Compound & Symmetry & Case & Functional & Remark & Result \\
\hline
barium strontium fluoride BaSr$_2$F$_6$ & I4/mmm, no. 139 & V$_{Ba}$ defect & r2SCAN with HSE06 band edges & further charges may be stable & unpaired electrons (charge -1) 1; unpaired electrons (charge -2) 0.00 \\
calcium silver oxide CaAg$_2$O$_4$ & I4$_1$/a, no. 88 & V$_{O}$ defect & r2SCAN with HSE06 band edges & - & unpaired electrons (charge +2) 0.00; unpaired electrons (charge +1) 1; unpaired electrons (charge 0) 0.00; unpaired electrons (charge -1) 1 \\
AgGeSbO$_5$ & C2/c, no. 15 & Al$_{Ge}$ defect & r2SCAN with HSE06 band edges & further charges may be stable & unpaired electrons (charge 0) 1; unpaired electrons (charge -1) 0.00 \\
pyrochlore lutetium stannate & - & Sb$_{Sn}$ defect & r2SCAN with HSE06 band edges & - & unpaired electrons (charge +1) 0.00; unpaired electrons (charge 0) 1; unpaired electrons (charge -1) 0.00 \\
skutterudite CoAs3 & Im-3 & interstitial H & r2SCAN with HSE06 band edges & - & unpaired electrons (charge 0) 1; unpaired electrons (charge -1) 0.00 \\
strontium aluminum antimonide Sr$_3$AlSb$_3$ & Cmce, no. 64 & V$_{Al}$ defect & r2SCAN+rVV10 with HSE06 band edges & further charges may be stable & unpaired electrons (charge +1) 0.00; unpaired electrons (charge -1) 2; unpaired electrons (charge -2) 1; unpaired electrons (charge -3) 0.00 \\
Li2GeF6 & P42/mnm & interstitial F & r2SCAN with HSE06 band edges & - & unpaired electrons (charge +1) 0.00; unpaired electrons (charge 0) 1; unpaired electrons (charge -1) 0.00 \\
ordered AgIn$_{0.5}$Ga$_{0.5}$Se$_2$ & I$\bar{4}$, no. 82 & Ag$_{In}$ defect & r2SCAN+rVV10 with HSE06 band edges & further charges may be stable & unpaired electrons (charge 0) 2; unpaired electrons (charge -1) 1; unpaired electrons (charge -2) 0.00 \\